DFT results

Cu7Ag (Cmmm) was studied in DFT (r2SCAN), where its absorption cross section per unit volume of a small sphere in water from 400 to 700 nm equals 29 μm²/μm³ and its absorption cross section per unit volume of a small sphere in water from 700 to 1350 nm equals 1.0 μm²/μm³.

Li₄SrAs₂ (R3̄m) was studied in PBEsol+D3(BJ), where its electron effective mass m* equals 0.38 m0.